Computed values

DFT-HSE06 run on Li2BaI4 in I-42d (remark: with a line 84% as strong at 289 cm⁻¹) finished: frequency of the strongest infrared line in HSE06 = 204 cm⁻¹